{"compound": "ZnLi2O2", "space_group": "P-3m1", "method": "PET-OMat-S (machine-learned potential)", "conventional cell volume (Z = 1) [Å³]": 44.79}
{"compound": "Sb", "space_group": "Pm-3m", "method": "vdW-DF", "conventional cell volume [Å³]": 32.56, "number of atoms in the cell": 1, "volume per atom [Å³]": 32.56}
{"compound": "AlGaCdSe3Te", "space_group": "P1", "method": "r²SCAN", "conventional cell volume [Å³]": 195.1, "number of formula units Z": 1, "volume per atom [Å³]": 27.87}
{"compound": "Ba2HfPbO6", "space_group": "P4/mmm", "method": "SevenNet-0 (machine-learned potential)", "conventional cell volume [Å³]": 155.9, "number of atoms in the cell": 10}